DFT results

With PBE+U, we obtain for EuFe4B4 (P42/n) (remark: another spin order may be lower) a net magnetic moment of 4.98 μB/formula unit.
Calculations on Zn<sub>16</sub>Se<sub>15</sub>I (Cm) with r2SCANh yield a net moment of 0.00 μB/formula unit.
Calculations on Ca<sub>4</sub>Re<sub>7</sub>O<sub>28</sub> (C2/c) with r2SCAN (remark: the magnetic order is undecided) yield a net moment m per formula unit of 0.99 Bohr magnetons.
With r2SCAN, we obtain for HfNbReRu (F-43m) a net magnetic moment of 0.00 μB/formula unit.
With r2SCAN+rVV10, we obtain for Gd<sub>2</sub>SnS<sub>2</sub>I<sub>4</sub> (C2/m) a magnetic moment of 0.00 μB/formula unit.
Calculations on Nd<sub>2</sub>Nb<sub>3</sub>Si<sub>4</sub> (Pnma) with r2SCAN (remark: 4f moments left out) yield a total magnetic moment of 0.00 μB per formula unit.
Calculations on BPO4 (Pc) with PBE yield a total magnetic moment of 0.00 μB per formula unit.
With r2SCAN+D4, we obtain for MgHfTe<sub>2</sub>IBr (P3m1) a total spin moment of 0.00 μB/formula unit.
With r2SCAN, we obtain for BaTiHO<sub>2</sub> (P4/mbm) a total spin moment of 0.00 μB per formula unit.
With RPBE, we obtain for Heusler Fe<sub>2</sub>VSn (remark: in its own antiferromagnetic order) a magnetic moment of 0.00 μB/formula unit.
Calculations on CrFe<sub>2</sub>Pt (P4/mmm) with r2SCAN yield a net moment of 1.93 μB/formula unit.
Calculations on LaThTe (I4/mmm) with r2SCAN+rVV10 yield a net moment of 0.00 μB/formula unit.